Computed values

DFT (PBEsol) run on orthorhombic Ca2Fe2O5 in No. 46 finished: formation enthalpy = -2.12 eV per atom [lab value: Ca2Fe2O5 (Pnma): formation enthalpy -511.3 kcal/mol (298 K)]
DFT (PBEsol) run on rhombohedral ordered Cd0.5Hg0.5S in No. 160 finished: formation enthalpy = -0.43 eV per atom
r2SCAN meta-GGA run on monoclinic NaCuFe2Se4 in No. 8 finished: formation enthalpy = -0.56 eV per atom
DFT-LDA run on tetragonal Au2CuAl in No. 119 finished: formation enthalpy = -0.30 eV per atom
DFT (PBEsol) run on trigonal GaAl2AsP2 in No. 156 finished: formation enthalpy = -0.46 eV per atom
r2SCAN+rVV10 run on LiBaI3 in R-3c finished: formation enthalpy = -1.74 eV per atom
r2SCAN+rVV10 run on KHg2TlAs2 in P21/m finished: formation enthalpy = -0.20 eV per atom
DFT (PBE) run on TiTaW2 in P4/mmm (remark: doubtful: it includes the strain energy of another functional's geometry) finished: formation enthalpy = 0.01 eV per atom
HSE06 hybrid DFT run on tetragonal ordered Mg0.8Zn0.2O in No. 139 finished: formation enthalpy = -2.52 eV per atom
r2SCAN+rVV10 run on BaSnP2S6 in P21 finished: formation enthalpy = -0.91 eV per atom
r2SCAN meta-GGA run on trigonal Nb2C in No. 164 finished: formation enthalpy = -0.62 eV per atom [lab value: Nb2C (phase not stated): formation enthalpy -45.4 kcal/mol (298 K)]
r2SCAN meta-GGA run on tetragonal BaSrZr2O6 in No. 121 finished: formation enthalpy = -3.58 eV per atom